Simulation summary

CsRu(CN)3 in R3m
functional: r2SCAN+rVV10
theoretical band gap: 2.8 eV

(11-1)-oriented Ga11Cd12Ag12GdTe36 surface in Cm
functional: r2SCAN+rVV10
surface energy: 0.5 J/m2

PbO (lead oxide) in Pnma
functional: r2SCAN+rVV10
field gradient Vzz (Pb): -44.5 ×10²¹ V/m²
field gradient's asymmetry (Pb): 0.17
field gradient Vzz (O): -2.20 ×10²¹ V/m²
field gradient's asymmetry (O): 0.69
quadrupole coupling size (O): 1.36 MHz
highest NQR line (O): 0.380 MHz

BaCd2Sb in P4mm
functional: SCAN+rVV10
density of states within about 0.2 eV of the Fermi level: 0.470 states/eV per atom
mean Fermi velocity: 4.562 10⁵ m/s

intermetallic La3ZnCd2 in P4/mmm
functional: HSE06 hybrid DFT
lowest optical phonon at the zone centre (negative if imaginary): 56.60 cm⁻¹

Ta2VPtN (tantalum vanadium platinum nitride) in P4/mmm
functional: r2SCAN meta-GGA
interband ε2 (0.5 eV): 59
interband ε2 (0.75 eV): 49
interband ε2 (1 eV): 23
interband ε2 (1.25 eV): 21
interband ε2 (1.5 eV): 22
interband ε2 (2 eV): 22

YScTl2Se4 (yttrium scandium thallium selenide) in P2/m
functional: DFT (PBEsol)
remark: without LO-TO splitting
top optical phonon: 234 cm-1

SrCaMo2O8 (strontium calcium molybdenum oxide) in I-4m2, holes
functional: HSE06 with spin–orbit coupling
remark: The holes are so heavy that they may hop rather than move in bands, which the calculation assumes
Seebeck coefficient at 300 K (doping 1e+18 per cm³): 805 μV/K
Seebeck coefficient at 300 K (doping 1e+19 per cm³): 607 μV/K
Seebeck coefficient at 300 K (doping 1e+20 per cm³): 409 μV/K
Seebeck coefficient at 300 K (doping 1e+21 per cm³): 216 μV/K

YGeS in I4/mmm
functional: r2SCAN meta-GGA
remark: metallic, and in good metals electrons carry most of the heat
bulk over shear modulus: 1.53
longitudinal sound speed: 5.62 km/s
transverse sound speed: 3.32 km/s
mean sound speed: 3.67 km/s
Debye temperature: 397 K
minimum lattice thermal conductivity: 0.90 W/(m K)

Pt4S5Te3 in Pm
functional: rVV10
density of states within about 0.4 eV of the Fermi level: 0.290 states/eV per atom

CdBa3Ge2O8 in P-3m1
functional: HSE06 hybrid DFT
theoretical least direct gap: 5.04 eV
theoretical band gap with spin-orbit coupling: 4.85 eV

intermetallic V6PdPt in P-4m2, 2 + 2 superlattice
functional: r2SCAN meta-GGA
density of states within about 0.4 eV of the Fermi level: 1.177 states/eV per atom

Tl2Te3 in C2/c
functional: r2SCAN+rVV10
nearest neighbours (Te–Te): 2.84 Å
nearest neighbours (Tl–Te): 3.40 Å

NpAcPO2 in Cmcm
functional: r2SCAN meta-GGA
site moments (Np): 2.41 μB
site moments (P): -0.08 μB
site moments (O): -0.06 μB

PdSiSeS2 in C2/m, at 600 K
functional: r2SCAN+rVV10
lattice thermal conductivity (a): 0.73 W/(m K)
lattice thermal conductivity (b): 16 W/(m K)
lattice thermal conductivity (c): 0.77 W/(m K)

Cu2TaS4 in P-42m
functional: HSE06 hybrid DFT
sizes of the largest moments within atomic spheres (Cu): 0.17 μB
sizes of the largest moments within atomic spheres (S): 0.13 μB